When Sr₅Ni₄Zn (C2/m) is calculated with DFT-r2SCAN, the electric field gradient V_zz at Zn is 6.89 ×10²¹ V/m², the asymmetry parameter η of the Zn EFG tensor is 0.60, the Zn NQCC (absolute value) is 20.3 MHz and the highest pure quadrupole resonance frequency of zinc is 5.75 MHz.
We ran DFT-r2SCAN on MgAl₂SiN₄ (I4̄2m) and found that its stiffness matrix element C11 is 314 GPa, its stiffness matrix element C12 is 133 GPa, its stiffness matrix element C13 is 167 GPa, its stiffness matrix element C33 is 260 GPa, its stiffness matrix element C44 is 191 GPa and its stiffness matrix element C66 is 159 GPa.
When LiS (P1̄) is calculated with evGW0@r2SCAN, the calculated energy gap is 3.85 eV.
When Mg₄VO₅ (R3̄m) is calculated with DFT-r2SCAN, the ρ is 4.04 g/cm^3, the energy above the convex hull of competing phases is 7 meV per atom and the E_coh is 5.40 eV atom⁻¹.
We ran r2SCAN+rVV10 on WMoTeSeS₂ (P3m1) (absolute temperature 600 K) (remark: metallic, and in good metals electrons carry most of the heat; the lattice part leaves out scattering by electrons, so may be too high) and found that its κ_L,a is 30 W/(m·K), its lattice thermal conductivity along the b axis is 30 W/(m·K) and its κ_lat (c axis) is 0.38 W/(m·K).
When Cu₂InBS₄ (I4̄) is calculated with DFT-r2SCAN, the 3p orbital population per S atom (occupied states) is 4.6 and the centre of gravity of the occupied S 3p states with respect to the top of the valence band is -4.26 eV.
When AuAlS₂ (R3̄m) is calculated with r2SCAN shifted to the HSE06 gap, the calculated absorption onset relative to the band gap is 0.57 eV, the optical absorption edge at 10 μm⁻¹ (direct transitions only) is 3.28 eV, the direct absorption coefficient at 589 nm is 0.00 per μm and the ideal solar cell efficiency for a 0.5 μm thick absorber with direct absorption only is 3.2 %.
We ran DFT-r2SCAN on YCo₃Si₂ (Imma) and found that its ε_1 at 633 nm is -0.93 and its imaginary part of the dielectric function at 633 nm is 18.
We ran DFT-r2SCAN on RhPd₁₄Sn (Amm2) and found that its average net Bader charge per Rh atom is -0.05 e, its average net Bader charge per Pd atom is -0.06 e and its average net Bader charge per Sn atom is 0.93 e.
We ran r2SCAN+rVV10 on Li₈AsCl₅ (P6̄m2) and found that its calculated energy gap is 2.20 eV.
When K₂AgMoBr₆ (R3̄m) is calculated with r2SCAN+U+rVV10, the average Bader volume of K is 24.8 Å3, the average Bader volume of Ag is 18.6 Å3, the average Bader volume of Mo is 15.0 Å3 and the average Bader volume of Br is 37.6 Å3.
When O vacancy in amorphous La2O3 (mean over sites) is calculated with DFT-HSE06 (remark: this method failed its lab check; a learned potential made the glass), the ε(+2/+1) − E_v is 3.59 eV, the E_c − ε(+2/+1) is 1.16 eV, the ε(+1/0) − E_v is 4.07 eV, the E_c − ε(+1/0) is 0.69 eV and the ε(0/-1) − E_v is 4.15 eV.
When a neutral Sn vacancy in SnF4 (I4/mmm) (Sn-rich) is calculated with r2SCAN+rVV10, the change in total magnetic moment is 0.0 Bohr magnetons.
When NiCoS₄ (P2₁/c) is calculated with DFT-r2SCAN, the stiffness matrix element C46 is -0.3 GPa.
We ran r2SCAN+rVV10 shifted to the HSE06 gap on C15H12MoN2O6 (P-1) and found that its real part of the refractive index at 589 nm with the electric field 34° off the b axis is 1.65, its index of refraction at 40° to the a-axis for a wavelength of 589 nm is 2.10 and its index of refraction at 589 nm for light polarized 47° from the c-axis is 3.01.
We ran r2SCAN, harmonic on Mg₆Nb₅O₁₇(PO₄) (Cm) and found that its lowest optical phonon frequency ω_opt(Γ) in r2SCAN (< 0 if imaginary) is -17 cm^-1, its maximum Γ-point phonon frequency ω_max (r²SCAN, no non-analytic term correction) is 1085 cm^-1, its DFT (r2SCAN) frequency of the lowest-lying period-doubling lattice mode (imaginary taken as negative) is -37 cm^-1, its softest unstable phonon frequency calculated with the r2SCAN functional (negative, or 0 if there is none) is -37 cm^-1 and its phonon cutoff frequency from r2SCAN is 1122 cm^-1.
When Ag2Ga2Te3S (C2) is calculated with HSE06+D3, the mean atomic volume is 26.9 Å^3/atom.
We ran r2SCAN+rVV10 on Mn₃Sb₄(N₂H₄)₂(OH)₂S₈ (P1̄) and found that its net spin moment is 0.00 μB/atom.
We ran DFT-r2SCAN on HfZr2Pt4Sb4 (I-42m) and found that its square root of the c-axis mean-square displacement (MSD) of Hf at 298 K is 0.065 Å, its root-mean-square displacement of hafnium perpendicular to the c axis at 298 K is 0.065 Å, its square root of the c-axis mean-square displacement (MSD) of Zr at 298 K is 0.066 Å, its root-mean-square displacement of zirconium perpendicular to the c axis at 298 K is 0.065 Å, its square root of the c-axis mean-square displacement (MSD) of Pt at 298 K is 0.071 Å and its root-mean-square displacement of platinum perpendicular to the c axis at 298 K is 0.070 Å.
When a S vacancy defect in BaYAuS₃ (Cmcm) (Wyckoff position 8f (0, 0.37, 0.55), at the chemical potential limit most favorable to the defect) is calculated with r2SCAN with HSE06 band edges (remark: further charges may be stable; By its imaginary polar vibration the perfect crystal would distort at 0 K, and these numbers are for the undistorted form), the formation energy in the +2 charge state with the Fermi level at the valence band maximum is 0.40 eV, the formation energy in the +1 charge state with the Fermi level at the valence band maximum is 1.15 eV and the formation energy in the 0 charge state with the Fermi level at the valence band maximum is 1.60 eV.
When Mn2P4O13 (C2221) is calculated with r2SCAN+U, the energy separation to the next valence band of the same spin is 0.00 eV.
When a SrCa₈Sb₆(0001) slab (R3̄) (terminated by 3 Ca, with 3 Sb beneath, from the bulk band edges) is calculated with r2SCAN+rVV10, the surface electron affinity (EA) is 1.77 eV.
When BaEu₂ZnO₅ (Pnma) is calculated with DFT-r2SCAN, the E_f is -2.75 eV atom⁻¹.
When Sc₄SnSbN (Cmcm) is calculated with DFT-r2SCAN, the ω_p is 2.25 eV, the RMS Fermi velocity is 2.95 ×10⁵ m/s, the ρ_0λ product is 30.4 ×10⁻¹⁶ Ω m², the minimum unscreened plasma frequency is 1.90 eV, the largest principal value of ω_p is 2.41 eV and the ρλ product along the best axis is 27.4 ×10⁻¹⁶ Ω m².
When YPt2CuGa (I-4m2) is calculated with DFT-r2SCAN, the E_f is -0.84 eV atom⁻¹.
We ran r2SCAN+U shifted to the HSE06 gap on paraelectric hexagonal YMnO₃ and found that its refractive index extrapolated to infinite wavelength is 2.10, its high-frequency dielectric constant is 4.41, its n(589 nm) is 2.25, its optical anisotropy Δn in the long-wavelength limit is 0.123, its birefringence Δn at 589 nm is 0.341 and its optical absorption edge at 1 μm⁻¹ (direct transitions only) is 2.57 eV. Experiment gives YMnO3 (hexagonal, P63cm) a refractive index of 4 (far infrared, 15 to 50 cm-1, far-infrared transmission).
When CoAs₂Te₂O₁₀ (P1̄) is calculated with r2SCAN+U, the mean atomic volume is 11.2 Å^3/atom.
We ran r2SCAN+rVV10 on melt-quenched amorphous HfO₂-ZrO₂-Y₂O₃ (41.8 mol% ZrO₂ and 9.9 mol% Y₂O₃, balance HfO₂) (remark: a learned potential made the glass) and found that its minimum thermal conductivity at 300 K (Cahill-Pohl model) is 0.98 W/(m·K), its κ_min (Cahill-Pohl, high-T limit) is 1.1 W/(m·K), its longitudinal elastic wave speed is 5.31 km/s and its shear wave speed is 2.76 km/s.
We ran r2SCAN+rVV10 on Cs₃TlW₂S₈ (P3̄m1) and found that its mean atomic volume is 33.0 Å^3/atom.
We ran DFT-r2SCAN on La2Rh2Ga (Cmce) and found that its Δa/a (%) per 1% ΔV/V is 0.31, its axial strain ε_b (%) at a volume strain of 1% is 1.08 and its percentage change in lattice constant c for a volume change of 1% is -0.40.
When PtGaSb (F4̄3m) is calculated with DFT-r2SCAN, the wavelength of the dip in reflectivity is 670 nm and the R_min at the reflectivity dip is 42 %.
We ran r2SCAN+rVV10 on CsYZnTe₃ (Cmcm) and found that its electron band mass is 0.56 m_e.